First-principles data

- Ag5Mg7Ba (Imm2): DFT-r2SCAN absorption of a small sphere in water (400 to 700 nm) 25 μm²/μm³, absorption of a small sphere in water (700 to 1350 nm) 2.1 μm²/μm³
- Zr2PS (R3m): DFT-r2SCAN absorption of a small sphere in water (400 to 700 nm) 25 μm²/μm³, absorption of a small sphere in water (700 to 1350 nm) 5.7 μm²/μm³